{"formula": "orthorhombic BaMnF4", "sg": "Cmc2_1", "xc": "PBE+U", "B0 [GPa]": 52}
{"formula": "tetragonal BaIn4", "sg": "I4/mmm", "xc": "r2SCAN", "average self-force constant of Ba [N/m]": 36, "average self-force constant of In [N/m]": 70}
{"formula": "rhombohedral ordered PbSe0.25S0.75 (12-38)", "sg": "R-3m", "xc": "r2SCAN", "surface energy [J/m^2]": 0.27}
{"formula": "tetragonal HfUN2", "sg": "P4/mmm", "xc": "MACE-MPA-0 (machine-learned potential)", "B0 [GPa]": 247}
{"formula": "monoclinic Ti2TaC2", "sg": "C2/c", "xc": "r2SCAN", "B0 [GPa]": 202}
{"formula": "Sc4SbN3", "sg": "P63/mmc", "case": "at 600 K", "xc": "r2SCAN", "percentage ratio of third-order to harmonic forces under classical thermal sampling": 18, "percentage contribution of four-phonon processes to the scattering of heat-carrying phonons": 6, "percent of lattice heat conduction due to interband phonon tunneling": 5}
{"formula": "orthorhombic LaYRhPd", "sg": "Amm2", "xc": "r2SCAN", "remark": "metallic, and in good metals electrons carry most of the heat", "K/μ": 3.54, "longitudinal sound velocity vL [km/s]": 3.83, "transverse acoustic velocity [km/s]": 1.74, "average speed of sound [km/s]": 1.96, "Debye temperature [K]": 205, "κ_min [W/(m·K)]": 0.50}
{"formula": "tetragonal Ba2HfTiO6", "sg": "P4mm", "case": "Va_Ba", "xc": "r2SCAN with HSE06 band edges", "(2+/+) CTL above the VBM [eV]": 0.39, "(2+/+) CTL below the CBM [eV]": 3.67}
{"formula": "hexagonal SnSeS", "sg": "P6_3mc", "xc": "r2SCAN+rVV10", "electric field gradient Vzz at Sn [×10²¹ V/m²]": 0.62, "EFG asymmetry parameter η at the Sn site": 0.00, "electric field gradient Vzz at Se [×10²¹ V/m²]": -5.41, "EFG asymmetry parameter η at the Se site": 0.00, "electric field gradient Vzz at S [×10²¹ V/m²]": -5.94, "EFG asymmetry parameter η at the S site": 0.00}
{"formula": "tetragonal Hf4MnIn3", "sg": "P4/mmm", "xc": "r2SCAN", "rigidity modulus [GPa]": 58.5, "Young's modulus E [GPa]": 148, "Poisson's ratio ν": 0.26, "density [g/cm3]": 11.2, "B [GPa]": 103, "universal elastic anisotropy (AU)": 0.64}
{"formula": "monoclinic Sr2La2Cr3MoO12 (001)", "sg": "C2/m", "case": "half a layer of Cr termination above O, from the bulk band edges", "xc": "HSE06", "surface electron affinity χ [eV]": 1.97}
{"formula": "tetragonal MgTiPt2", "sg": "P4/mmm", "xc": "r2SCAN", "plasma energy ħω_p [eV]": 4.42, "rms band velocity at the Fermi level [×10⁵ m/s]": 5.66, "electrical resistivity times electron MFP [×10⁻¹⁶ Ω m²]": 15.4, "lowest plasma frequency ωp [eV]": 4.21, "maximum plasma frequency [eV]": 4.80, "electrical resistivity times electron mean free path (ρ·λ) for transport along the best axis [×10⁻¹⁶ Ω m²]": 14.7}
{"formula": "I-42d CdSnAs2(101) on I-42d AgGaTe2(101), fit 2", "xc": "r2SCAN+rVV10", "remark": "this method missed its lab check", "valence band offset (film relative to the substrate) [eV]": 0.11, "conduction band offset (film relative to the substrate) [eV]": -0.50}
{"formula": "tetragonal HfZr2Sb2", "sg": "P4/mbm", "xc": "r2SCAN", "plasma energy ħω_p [eV]": 2.39, "rms band velocity at the Fermi level [×10⁵ m/s]": 3.34, "electrical resistivity times electron MFP [×10⁻¹⁶ Ω m²]": 31.9, "lowest plasma frequency ωp [eV]": 2.33, "maximum plasma frequency [eV]": 2.41, "electrical resistivity times electron mean free path (ρ·λ) for transport along the best axis [×10⁻¹⁶ Ω m²]": 30.0}
{"formula": "tetragonal Sr5O3", "sg": "P4/nmm", "xc": "r2SCAN", "formation energy per atom [eV per atom]": -2.12}
{"formula": "monoclinic Ba3Zn6Si4TeO20 (010)", "sg": "C2/m", "case": "Si2O4 termination above Zn2O2, from the bulk band edges", "xc": "HSE06", "surface electron affinity χ [eV]": 3.04}